Calculated properties

Q: What does DFT-r2SCAN give for W2GaC (#166)?
A: The volume of the unit cell (hexagonal axes) is 157.3 Å³, the number of atoms in the cell is 12 and the volume per atom is 13.11 Å³.